Calculated properties

Crystal, Symmetry, Case, Method, Remark, Result
Ga3VO7, "R3m, rhombohedral", biaxially strained by -1% in the (11-20) plane, r2SCAN+rVV10, -, energy relative to the unstrained structure 1.707 meV per atom; ⟨σ_∥⟩ (tension positive) -2.310 GPa
6H-silicon carbide, "P63mc, hexagonal", biaxially strained by +1% in the (11-20) plane, SevenNet-0 (machine-learned potential), -, energy relative to the unstrained structure 2.743 meV per atom; ⟨σ_∥⟩ (tension positive) 4.155 GPa
Ca2Nb2SnGe, "Cmcm, orthorhombic", "+1% [010] uniaxial strain, lateral dimensions fixed", SevenNet-l3i5 (machine-learned potential), -, energy relative to the unstrained structure 0.629 meV per atom; uniaxial tensile stress (negative in compression) 0.829 GPa
HfSi5N8, I-4, +2% biaxial strain in the (001) plane, GFN1-xTB (tight binding), -, energy relative to the unstrained structure 6.318 meV per atom; ⟨σ_∥⟩ (tension positive) 4.577 GPa
WAu5, "P-62m, hexagonal", biaxially strained by +2.4% in the (0001) plane, r2SCAN, doubtful: two programs disagree under PBEsol, energy relative to the unstrained structure 15.07 meV per atom
wurtzite cadmium oxide, -, uniaxial strain ε = +1% along [11-20], AM05, -, energy relative to the unstrained structure 0.182 meV per atom; uniaxial tensile stress (negative in compression) 0.362 GPa
Sr3Mg2P4, C2/m, +1% biaxial strain in the (100) plane, r2SCAN, -, energy relative to the unstrained structure 1.706 meV per atom; ⟨σ_∥⟩ (tension positive) 1.159 GPa
CH4N2Se, Pmc21, +3.6% shear strain between [100] and [001], rVV10, -, energy relative to the unstrained structure 0.075 meV per atom; shear stress σ_s 0.035 GPa
Al3NPAs, P3m1, -1% uniaxial strain along [1-100], HSE06, -, energy relative to the unstrained structure 1.005 meV per atom; uniaxial tensile stress (negative in compression) -1.615 GPa
La2Sn2O7, Fd-3m, "+3% uniaxial strain along [110], other dimensions held", r2SCAN, -, energy relative to the unstrained structure 10.19 meV per atom; uniaxial tensile stress (negative in compression) 7.858 GPa
Al2PAs, "P-4m2, tetragonal", biaxially strained by -2% in the (110) plane, r2SCAN, -, energy relative to the unstrained structure 7.326 meV per atom; ⟨σ_∥⟩ (tension positive) -2.764 GPa
Mg2Cd3SSe4, R3m, "+1.5% biaxial strain in the (0001) plane, other dimensions held", PET-MAD-S 1.6 (machine-learned potential), -, energy relative to the unstrained structure 4.265 meV per atom; ⟨σ_∥⟩ (tension positive) 1.634 GPa
La4AgS7, "C2/m, monoclinic", biaxially strained by -1.2% in the (010) plane, PBEsol, -, energy relative to the unstrained structure 2.514 meV per atom; ⟨σ_∥⟩ (tension positive) -1.361 GPa
Se2S, "C2, monoclinic", biaxially strained by -0.5% in the (010) plane, rVV10, doubtful: it relaxed to a cell whose proportions differ from the given one's by over 8%, energy relative to the unstrained structure 0.250 meV per atom; ⟨σ_∥⟩ (tension positive) -0.313 GPa
Zr3Sc3Ru2Pd4, "I4/mmm, tetragonal", biaxially strained by -0.8% in the (110) plane, SevenNet-l3i5 (machine-learned potential), -, energy relative to the unstrained structure 0.509 meV per atom; ⟨σ_∥⟩ (tension positive) -0.553 GPa
delafossite ScCuO2, R-3m, "+4.5% biaxial strain in the (0001) plane, other dimensions held", r2SCAN-L, -, energy relative to the unstrained structure 39.71 meV per atom; ⟨σ_∥⟩ (tension positive) 10.76 GPa